Simulation summary

[PBEsol] ZrTiN2 (space group R-3m, No. 166): conventional cell volume (hexagonal axes) = 126.6 Å³, number of formula units Z = 3
[r2SCAN+rVV10] PtSi2As2 (space group Cc, No. 9): conventional cell volume (Z = 4) = 374.0 Å³
[r2SCAN+U] TlNiF5 (space group C2/c, No. 15): conventional cell volume = 388.1 Å³, number of formula units Z = 4, volume per atom = 13.86 Å³
[PET-OMat-S (machine-learned potential)] FePtNi4 (space group P2/m, No. 10): conventional cell volume (6 atoms) = 70.95 Å³, volume per atom = 11.83 Å³